DFT results

[r2SCAN+D4] SbI3Cl8 in P-1: volume of the unit cell (Z = 1) = 385.6 Å³
[vdW-DF3-opt1] Ti2Pt2S6TeSe in P1: volume of the unit cell = 237.1 Å³, number of formula units Z = 1
[r2SCAN] Sc3AlSi in Pm-3m: volume of the unit cell = 122.8 Å³, number of formula units Z = 1
[PBE+U] KFeP3O9 in R3: volume of the unit cell (hexagonal axes) = 676.2 Å³, number of formula units Z = 3
[r2SCAN+rVV10] WHf2S2Se4 in C2: volume of the unit cell (Z = 2) = 403.9 Å³
[EAM (force field)] ZrNi8 in I4/mmm: volume of the unit cell = 208.8 Å³, number of formula units Z = 2
[r2SCAN+U] Y2MgSiO6 in P21: volume of the unit cell = 246.0 Å³, number of formula units Z = 2
[r2SCAN+rVV10] K3SnSe3 in P21/c: volume of the unit cell = 919.2 Å³, number of formula units Z = 4
[PBE] spinel Na2MoO4: volume of the unit cell = 783.0 Å³, number of formula units Z = 8
[r2SCAN] BaMgH4 in Cmcm: volume of the unit cell = 324.0 Å³, number of atoms in the cell = 24
[r2SCAN] ScIn2Te3 in P-3m1: volume of the unit cell (6 atoms) = 183.8 Å³
[PBE] NaGe3P3 in Pmc21: volume of the unit cell (14 atoms) = 328.0 Å³
[PBEsol] Zr3IrZnNiAl3 in P-6: volume of the unit cell = 149.0 Å³, number of formula units Z = 1, volume per atom = 16.55 Å³
[r2SCAN+rVV10] Rb6OSe2 in P-3m1: volume of the unit cell = 287.9 Å³, number of atoms in the cell = 9
[r2SCAN] Ti2Co2SnTe in I-42d: volume of the unit cell = 402.5 Å³, number of formula units Z = 4
[optPBE-vdW] Ta2MnAu9 in P4/mmm: volume of the unit cell = 217.8 Å³, number of atoms in the cell = 12
[MACE-MPA-0 (machine-learned potential)] ScGaO3 in Cm: volume of the unit cell (Z = 4) = 242.7 Å³
[PBE] W7Mo in C2/m: volume of the unit cell = 257.1 Å³, number of atoms in the cell = 16
[vdW-DF3-opt2] Zr2Si in P63/mmc: volume of the unit cell = 112.7 Å³, number of formula units Z = 2
[r2SCAN] PaV3O6 in R3: volume of the unit cell (hexagonal axes, Z = 3) = 346.2 Å³
[r2SCAN] K5Ni2Sn6As6 in P3m1: volume of the unit cell = 525.2 Å³, number of atoms in the cell = 19
[r2SCAN] Mo3WO12 in Pm: volume of the unit cell = 226.1 Å³, number of formula units Z = 1
[r2SCAN+rVV10] Sillén-type BaBiO2Br in Cmcm: volume of the unit cell = 453.6 Å³, number of atoms in the cell = 20, volume per atom = 22.68 Å³
[r2SCAN+rVV10] LiBiS2 in Cmme: volume of the unit cell (Z = 16) = 1364 Å³, volume per atom = 21.31 Å³
[mBEEF] Al2CTe in P-4m2: volume of the unit cell (4 atoms) = 74.31 Å³
[r2SCAN] BiScNpO6 in P-31c: volume of the unit cell (Z = 2) = 258.1 Å³, volume per atom = 14.34 Å³
[r2SCAN+rVV10] NaBa2BiO in P4/mmm: volume of the unit cell (5 atoms) = 144.5 Å³
[MACE-MPA-0 (machine-learned potential)] PtAl6 in C2/m: volume of the unit cell = 221.1 Å³, number of atoms in the cell = 14
[r2SCAN] Ca2PbO4 in Pbam: volume of the unit cell (14 atoms) = 194.7 Å³, volume per atom = 13.91 Å³
[LDA] BN in P-6m2: volume of the unit cell = 34.00 Å³, number of formula units Z = 2, volume per atom = 8.500 Å³
[r2SCAN] Ba6Ag2In in Immm: volume of the unit cell (Z = 4) = 1601 Å³
[r2SCAN+rVV10] Sr2AgPbCl8 in P-1: volume of the unit cell = 327.0 Å³, number of formula units Z = 1, volume per atom = 27.25 Å³